Simulation summary

When electron transport in Sr4As2O [#139] is calculated with r2SCAN with spin–orbit coupling, the thermopower S with 1e+18 carriers/cm³ at 600 K is -450 μV/K, the thermopower S with 1e+19 carriers/cm³ at 600 K is -257 μV/K and the thermopower S with 1e+20 carriers/cm³ at 600 K is -99 μV/K.
When CaAs2S4 [#1] is calculated with r2SCAN+rVV10 and r2SCAN (remark: signs depend on the cell's orientation), the piezoelectric coefficient d11 is 4.3 pC/N, the piezoelectric coefficient d12 is 0.1 pC/N, the piezoelectric coefficient d13 is -0.5 pC/N, the piezoelectric coefficient d14 is 14.9 pC/N, the piezoelectric coefficient d15 is 6.4 pC/N and the piezoelectric coefficient d16 is -16.2 pC/N.
We ran r2SCAN meta-GGA on NiTiGe [#189] (+1.6% equibiaxial strain in (10-10)) and found that its density of states within about 0.2 eV of the Fermi energy is 0.620 states/eV per atom, its E_strained − E_unstrained is 5.696 meV/atom and its direction-averaged in-plane stress σip (positive for tension) is 4.256 GPa.
When CdZnNi2Mg4Ba2 [#99] (cell parameters taken from Ba2Mg4Au2ZnCd) is calculated with r2SCAN meta-GGA (remark: doubtful), the density of states within about 0.4 eV of the Fermi energy is 0.681 states/eV per atom.
When Al incorporated on the Zn sublattice (Al_Zn) in ZnY2S4 [#62] (in the growth limit that most favours this defect) is calculated with r2SCAN with HSE06 band edges, the defect formation energy at mid-gap is -0.77 eV.
When CoCrO4·H2O [#15] is calculated with HSE06 hybrid DFT, the calculated energy band gap is 2.78 eV.
We ran r2SCAN meta-GGA on Ba2BO3Br [#164] (600 K) and found that its lattice thermal conductivity κL is 0.99 W/m·K, its kL (no isotope scattering) is 1.0 W/m·K, its lattice thermal conductivity κL for 100 nm grains is 0.84 W/m·K, its lattice heat diffusivity is 0.55 mm²/s, its heat capacity at constant volume (Cv) is 1.79 MJ/(m³ K) and its heat-capacity-weighted phonon–phonon linewidth in per cent of frequency is 6.7.
We ran r2SCAN meta-GGA on K2Sb4O11 [#12] (300 K) and found that its a-axis lattice thermal conductivity is 0.77 W/m·K, its lattice thermal conductivity along the b axis is 1.1 W/m·K and its lattice thermal conductivity κl in the c direction is 1.0 W/m·K.